* Nd2PdSi3 (P6/mmm, No. 191): DFT (r2SCAN) (remark: 4f moments left out) total magnetic moment 0.00 μB per formula unit
* DyRhIn (P-62m): DFT (r2SCAN) (remark: 4f moments left out) total magnetic moment 0.00 μB per formula unit
* Na3AlP2 (Ibam, No. 72): DFT (r2SCAN) total magnetic moment 0.00 μB per formula unit
* V2O5 (P4/n): r2SCAN+rVV10 total magnetic moment 0.00 μB per formula unit
* MgNb2N4 (Ima2, No. 46): r2SCAN+rVV10 total magnetic moment 0.00 μB per formula unit
* CsCd4P3 (P4/mmm, No. 123): DFT (r2SCAN) total magnetic moment 0.00 μB per formula unit
* Ho5In3Al (P63/mcm, No. 193): DFT (PBEsol) (remark: 4f moments left out) total magnetic moment 0.00 μB per formula unit
* CoV3Ge2 (P3m1): DFT (PBEsol) total magnetic moment 0.27 μB per formula unit
* NaSrAs (P-62m, No. 189): r2SCAN+rVV10 total magnetic moment 0.00 μB per formula unit
* WTiV2Se8 (C2/m, No. 12): r2SCAN+rVV10 (remark: another spin order may be lower) total magnetic moment 3.78 μB per formula unit
* Cs2Fe2AuO3 (R32): DFT (r2SCAN) total magnetic moment 0.00 μB per formula unit
* CaNiTeO6 (P312, No. 149): r2SCAN+U total magnetic moment 0.00 μB per formula unit